Simulation summary

Task: estimate the LDA result for the (001) pyroxene CaZnGe2O6 surface (film thickness 5.2 Å).
Answer: surface ionization energy 6.64 eV

Q: What does r2SCAN give for hexagonal Mg3Al4Ge2 (P-62m)?
A: The worst-axis ρ0λ is 16.5 ×10⁻¹⁶ Ω m².

Q: What does r2SCAN give for cubic SrCa3Cu (Pm-3m)?
A: The intrinsic resistivity at 300 K is 20.1 uOhm cm.

Q: What does r2SCAN+rVV10 give for orthorhombic BaLaAsO (Pmc21)?
A: The conduction-band effective mass along a is 0.31 m₀, the electron effective mass me* along the c direction is 0.34 m₀ and the electron effective mass along b is 0.70 m₀.